Simulation summary

r²SCAN+rVV10 gives SiP₂S₆ (R3) an n-type DOS effective mass of 0.47 m_0, an effective conduction band density of states (300 K) of 8e+18 cm⁻³, an E_CB2 − E_CB1 of 1.54 eV, an effective mass of holes of 1.8 m_0, a hole density-of-states effective mass of 6.3 m_0 and a valence band effective density of states Nv at 300 K of 4e+20 cm⁻³.
r²SCAN+rVV10 predicts that LaGeTe₃ (P2₁/c) has an n-type DOS effective mass of 0.81 m_0, an effective conduction band density of states (300 K) of 1.8e+19 cm⁻³, an E_CB2 − E_CB1 of 0.30 eV, an effective mass of holes of 0.75 m_0, a hole density-of-states effective mass of 1.2 m_0 and a valence band effective density of states Nv at 300 K of 3.3e+19 cm⁻³.
r²SCAN gives Na₂PbRu₃O₈ (R3m) an n-type DOS effective mass of 18 m_0, an effective conduction band density of states (300 K) of 1.9e+21 cm⁻³, a CB1–CB2 separation within the CBM spin channel of 0.11 eV, an effective mass of holes of 0.84 m_0, a hole density-of-states effective mass of 0.83 m_0 and a valence band effective density of states Nv at 300 K of 1.9e+19 cm⁻³.
r²SCAN+rVV10 predicts that TaOBrCl2 (C2/m) has an n-type DOS effective mass of 3.1 m_0, an effective conduction band density of states (300 K) of 1.3e+20 cm⁻³, an E_CB2 − E_CB1 of 0.03 eV, an effective mass of holes of 5.8 m_0, a hole density-of-states effective mass of 9.4 m_0 and a valence band effective density of states Nv at 300 K of 7.2e+20 cm⁻³.
r²SCAN+U+rVV10 gives KCoMnCl₆ (P1) an n-type DOS effective mass of 9.4 m_0, an effective conduction band density of states (300 K) of 7.3e+20 cm⁻³, a CB1–CB2 separation within the CBM spin channel of 2.25 eV, an effective mass of holes of 6.5 m_0, a hole density-of-states effective mass of 6.8 m_0 and a valence band effective density of states Nv at 300 K of 4.4e+20 cm⁻³.
r²SCAN+rVV10 predicts that Cs₃Rb₂TlBr₆ (C2/m) has an n-type DOS effective mass of 1.3 m_0, an effective conduction band density of states (300 K) of 3.7e+19 cm⁻³, an E_CB2 − E_CB1 of 0.54 eV, an effective mass of holes of 3.9 m_0, a hole density-of-states effective mass of 5.3 m_0 and a valence band effective density of states Nv at 300 K of 3.1e+20 cm⁻³.
r²SCAN gives Rb₂(PF₆)Cl (C2/m) an n-type DOS effective mass of 0.53 m_0, an effective conduction band density of states (300 K) of 9.6e+18 cm⁻³, an E_CB2 − E_CB1 of 2.13 eV, an effective mass of holes of 48 m_0, a hole density-of-states effective mass of 32 m_0 and a valence band effective density of states Nv at 300 K of 4.6e+21 cm⁻³.
r²SCAN gives CaPdVO₅ (P1̄) an n-type DOS effective mass of 4.0 m_0, an effective conduction band density of states (300 K) of 2e+20 cm⁻³, a CB1–CB2 separation within the CBM spin channel of 0.47 eV, an effective mass of holes of 4.7 m_0, a hole density-of-states effective mass of 6.9 m_0 and a valence band effective density of states Nv at 300 K of 4.5e+20 cm⁻³.
r²SCAN+rVV10 predicts that C₈H₃₆N₄O₁₆P₄ (P1̄) has an n-type DOS effective mass of 0.85 m_0, an effective conduction band density of states (300 K) of 2e+19 cm⁻³, an E_CB2 − E_CB1 of 0.56 eV, an effective mass of holes of 6.4 m_0, a hole density-of-states effective mass of 6.5 m_0 and a valence band effective density of states Nv at 300 K of 4.1e+20 cm⁻³.
r²SCAN+U predicts that KCr₂SnO₈ (P1) has an n-type DOS effective mass of 12 m_0, an effective conduction band density of states (300 K) of 1.1e+21 cm⁻³, a CB1–CB2 separation within the CBM spin channel of 0.01 eV, an effective mass of holes of 21 m_0, a hole density-of-states effective mass of 14 m_0 and a valence band effective density of states Nv at 300 K of 1.3e+21 cm⁻³.
r²SCAN+rVV10 predicts that CsPH (P1) has an n-type DOS effective mass of 0.88 m_0, an effective conduction band density of states (300 K) of 2.1e+19 cm⁻³, an E_CB2 − E_CB1 of 0.75 eV, an effective mass of holes of 3.4 m_0, a hole density-of-states effective mass of 4.1 m_0 and a valence band effective density of states Nv at 300 K of 2.1e+20 cm⁻³.
r²SCAN+U gives FeHf(SO₄)₃ (Cc) an n-type DOS effective mass of 7.3 m_0, an effective conduction band density of states (300 K) of 4.9e+20 cm⁻³, a CB1–CB2 separation within the CBM spin channel of 0.01 eV, a hole density-of-states effective mass of 25 m_0, a valence band effective density of states Nv at 300 K of 3.1e+21 cm⁻³ and a separation of the two highest valence bands in the VBM spin channel of 1.77 eV.
r²SCAN predicts that RbLaF₄ (P4/mmm) has an n-type DOS effective mass of 5.9 m_0, an effective conduction band density of states (300 K) of 3.6e+20 cm⁻³, an E_CB2 − E_CB1 of 0.03 eV, an effective mass of holes of 4.0 m_0, a hole density-of-states effective mass of 5.5 m_0 and a valence band effective density of states Nv at 300 K of 3.2e+20 cm⁻³.
r²SCAN+U predicts that CeFe₂GeO₆ (C2/m) has an n-type DOS effective mass of 32 m_0, an effective conduction band density of states (300 K) of 4.5e+21 cm⁻³, a CB1–CB2 separation within the CBM spin channel of 0.01 eV, an effective mass of holes of 6.6 m_0, a hole density-of-states effective mass of 9.0 m_0 and a valence band effective density of states Nv at 300 K of 6.8e+20 cm⁻³.
r²SCAN gives RhP₃O₉ (Cc) an n-type DOS effective mass of 13 m_0, an effective conduction band density of states (300 K) of 1.1e+21 cm⁻³, an E_CB2 − E_CB1 of 0.00 eV, an effective mass of holes of 5.3 m_0, a hole density-of-states effective mass of 6.2 m_0 and a valence band effective density of states Nv at 300 K of 3.9e+20 cm⁻³.
r²SCAN predicts that CaFe2O4-type strontium yttrate has an n-type DOS effective mass of 0.86 m_0, an effective conduction band density of states (300 K) of 2e+19 cm⁻³, an E_CB2 − E_CB1 of 0.34 eV, an effective mass of holes of 3.0 m_0, a hole density-of-states effective mass of 2.9 m_0 and a valence band effective density of states Nv at 300 K of 1.2e+20 cm⁻³.
r²SCAN gives Sr2NiH5 (I4mm) an n-type DOS effective mass of 1.1 m_0, an effective conduction band density of states (300 K) of 3.1e+19 cm⁻³, a CB1–CB2 separation within the CBM spin channel of 1.41 eV, an effective mass of holes of 2.4 m_0, a hole density-of-states effective mass of 6.3 m_0 and a valence band effective density of states Nv at 300 K of 3.9e+20 cm⁻³.
r²SCAN gives Ru(Se₂O₅)(SeO₄) (Cc) an n-type DOS effective mass of 8.8 m_0, an effective conduction band density of states (300 K) of 6.6e+20 cm⁻³, a CB1–CB2 separation within the CBM spin channel of 0.32 eV, an effective mass of holes of 4.5 m_0, a hole density-of-states effective mass of 3.9 m_0 and a valence band effective density of states Nv at 300 K of 1.9e+20 cm⁻³.
r²SCAN predicts that Na₆ZnSi₂ (C2/m) has an n-type DOS effective mass of 0.61 m_0, an effective conduction band density of states (300 K) of 1.2e+19 cm⁻³, an E_CB2 − E_CB1 of 0.77 eV, an effective mass of holes of 0.58 m_0, a hole density-of-states effective mass of 1.3 m_0 and a valence band effective density of states Nv at 300 K of 3.7e+19 cm⁻³.
r²SCAN+U gives scheelite-type terbium chromate(V) an n-type DOS effective mass of 2.2 m_0, an effective conduction band density of states (300 K) of 8.1e+19 cm⁻³, a CB1–CB2 separation within the CBM spin channel of 0.97 eV, an effective mass of holes of 5.0 m_0, a hole density-of-states effective mass of 12 m_0 and a valence band effective density of states Nv at 300 K of 1.1e+21 cm⁻³.
r²SCAN+rVV10 gives Rb₂DyErSe₄ (P2/m) an n-type DOS effective mass of 1.2 m_0, an effective conduction band density of states (300 K) of 3.3e+19 cm⁻³, an E_CB2 − E_CB1 of 0.00 eV, an effective mass of holes of 0.70 m_0, a hole density-of-states effective mass of 1.4 m_0 and a valence band effective density of states Nv at 300 K of 4.2e+19 cm⁻³.
r²SCAN predicts that KV₂SbO₈ (C2/m) has an n-type DOS effective mass of 9.2 m_0, an effective conduction band density of states (300 K) of 7e+20 cm⁻³, an E_CB2 − E_CB1 of 0.59 eV, an effective mass of holes of 3.0 m_0, a hole density-of-states effective mass of 5.1 m_0 and a valence band effective density of states Nv at 300 K of 2.9e+20 cm⁻³.
r²SCAN+rVV10 predicts that La₃NSe₃ (Pnma) has an n-type DOS effective mass of 0.60 m_0, an effective conduction band density of states (300 K) of 1.2e+19 cm⁻³, an E_CB2 − E_CB1 of 0.33 eV, an effective mass of holes of 1.2 m_0, a hole density-of-states effective mass of 1.1 m_0 and a valence band effective density of states Nv at 300 K of 2.9e+19 cm⁻³.
r²SCAN predicts that CaAcReO₆ (P312) has an n-type DOS effective mass of 1.6 m_0, an effective conduction band density of states (300 K) of 5.2e+19 cm⁻³, an E_CB2 − E_CB1 of 0.30 eV, an effective mass of holes of 2.3 m_0, a hole density-of-states effective mass of 2.2 m_0 and a valence band effective density of states Nv at 300 K of 7.9e+19 cm⁻³.
r²SCAN+rVV10 predicts that Cs6H3Br2Cl (C2/m) has an n-type DOS effective mass of 0.53 m_0, an effective conduction band density of states (300 K) of 9.8e+18 cm⁻³, an E_CB2 − E_CB1 of 0.35 eV, an effective mass of holes of 14 m_0, a hole density-of-states effective mass of 14 m_0 and a valence band effective density of states Nv at 300 K of 1.4e+21 cm⁻³.
r²SCAN+rVV10 gives Sr6Ge2NF (Fm-3m) an n-type DOS effective mass of 0.26 m_0, an effective conduction band density of states (300 K) of 3.3e+18 cm⁻³, an E_CB2 − E_CB1 of 0.00 eV, an effective mass of holes of 0.087 m_0, a hole density-of-states effective mass of 0.32 m_0 and a valence band effective density of states Nv at 300 K of 4.5e+18 cm⁻³.
r²SCAN+rVV10 predicts that ZnIn₂Te₃Se (P1) has an n-type DOS effective mass of 0.17 m_0, an effective conduction band density of states (300 K) of 1.7e+18 cm⁻³, an E_CB2 − E_CB1 of 0.57 eV, an effective mass of holes of 0.50 m_0, a hole density-of-states effective mass of 1.0 m_0 and a valence band effective density of states Nv at 300 K of 2.7e+19 cm⁻³.
r²SCAN gives NASICON-type Na₄Zr₂Ge₃O₁₂ an n-type DOS effective mass of 0.49 m_0, an effective conduction band density of states (300 K) of 8.7e+18 cm⁻³, an E_CB2 − E_CB1 of 0.34 eV, an effective mass of holes of 2.8 m_0, a hole density-of-states effective mass of 2.9 m_0 and a valence band effective density of states Nv at 300 K of 1.3e+20 cm⁻³.
r²SCAN gives NaMg₂GaS₄ (I4̄2m) an n-type DOS effective mass of 0.29 m_0, an effective conduction band density of states (300 K) of 3.9e+18 cm⁻³, an E_CB2 − E_CB1 of 0.53 eV, an effective mass of holes of 2.6 m_0, a hole density-of-states effective mass of 3.8 m_0 and a valence band effective density of states Nv at 300 K of 1.8e+20 cm⁻³.
r²SCAN+rVV10 gives K5CoO2Se (P4/mmm) an n-type DOS effective mass of 1.4 m_0, an effective conduction band density of states (300 K) of 4.3e+19 cm⁻³, a CB1–CB2 separation within the CBM spin channel of 0.00 eV, an effective mass of holes of 25 m_0, a hole density-of-states effective mass of 12 m_0 and a valence band effective density of states Nv at 300 K of 1e+21 cm⁻³.
r²SCAN+rVV10 predicts that KTlPu₂Br₈ (P2/m) has an n-type DOS effective mass of 19 m_0, an effective conduction band density of states (300 K) of 2.1e+21 cm⁻³, a CB1–CB2 separation within the CBM spin channel of 0.15 eV, a hole density-of-states effective mass of 28 m_0, a valence band effective density of states Nv at 300 K of 3.8e+21 cm⁻³ and a separation of the two highest valence bands in the VBM spin channel of 0.09 eV.
r²SCAN+U gives LiAc₄Ti₃O₁₂ (P1̄) an n-type DOS effective mass of 3.5 m_0, an effective conduction band density of states (300 K) of 1.6e+20 cm⁻³, a CB1–CB2 separation within the CBM spin channel of 0.03 eV, an effective mass of holes of 4.9 m_0, a hole density-of-states effective mass of 7.0 m_0 and a valence band effective density of states Nv at 300 K of 4.7e+20 cm⁻³.